BaPdS$_2$(110) (Cmcm)/indium nitride (11$\bar{2}$0) (P6$_3$mc) by r2SCAN+rVV10 => W$_{sep}$ 0.88 J/m^2, shortest distance across the interface 2.63 Å, dipole-induced potential shift at the interface -1.57 eV
terbium oxytelluride (101) (I4/mmm)/tungsten diselenide (0001) (P6$_3$/mmc) by r2SCAN+rVV10 => W$_{sep}$ 0.490 J/m^2, shortest distance across the interface 3.10 Å, dipole-induced potential shift at the interface -1.21 eV